Computed values

compound; space group; case; method; remark; result
Ho2NBrCl2; C2/m, #12; -; r²SCAN+rVV10; 4f levels left out; "hull distance 3 meV/atom; mass per unit volume 6.13 g cm⁻³"
PdPtAgIn; F-43m; -; DFT-r2SCAN; -; "Pd 4d partial density of states at the Fermi level per eV per Pd atom 0.30; Pt 5d partial density of states at the Fermi level per eV per Pt atom 0.33; Ag 4d partial density of states at the Fermi level per eV per Ag atom 0.063; In 5s partial density of states at the Fermi level per eV per In atom 0.071; In 5p partial density of states at the Fermi level per eV per In atom 0.43"
NaTe; C2/m, #12; -; DFT-PBEsol; -; lowest ω_opt(Γ) (< 0 if imaginary) -38.11 1/cm
MgNi3O4; Pm-3m; temperature: 300; Boltzmann equation in the hybrid HSE06; -; "mean relative phonon linewidth at 300 K (BTE, HSE06) 1.29 %; relative coherence contribution to the lattice thermal conductivity at 300 K (BTE, HSE06) 0.78 %"
LaMnNP; P4/nmm; spins alternating (110) planes; DFT (LDA); -; "density of states N(E) averaged over approximately E_F ± 0.4 eV 0.628 states/eV per atom; largest single-site spin moment (m_max) 0.312 μ_B"
C10H10K2O8S2; P21/c, #14; -; r²SCAN+rVV10; -; "b-axis hole mass m_h,b 3.8 m₀; m_h* (∥ c) 4.6 m₀"
Sr2Pd3CuSn4; P-4m2, #115; -; DFT-r2SCAN; -; ρλ along the worst axis 33.1 ×10⁻¹⁶ Ω m²
CrTiSe4; P2/m, #10; -; r²SCAN + spin-orbit coupling; -; spin-only saturation magnetization μ₀M_s 0.22 T